Calculated properties

In₂Ga₃ScN₆ (Pm)
functional: PBE
unit-cell volume (Z = 1): 164.1 Å³

Cs₂HgGeS₄ (C2)
functional: PET-OMat-S (machine-learned potential)
conventional cell volume: 521.6 Å³
number of formula units Z: 2